First-principles data

Compound, Space group, Theory, Remark, net magnetisation per formula unit [μB]
lutetium manganese gallium silicide Lu₃Mn₃Ga₂Si, "P6̄, hexagonal", DFT (PBEsol), another spin order may be lower, 7.53
HfOS, P4/nmm, r2SCAN meta-GGA, -, 0.00
Y2Ti2O5S2, I4/mmm, r2SCAN+rVV10, -, 0.00
sodium nickel oxide Na₂NiO₆, "R3̄, rhombohedral", DFT (PBEsol), another spin order may be lower, 1.06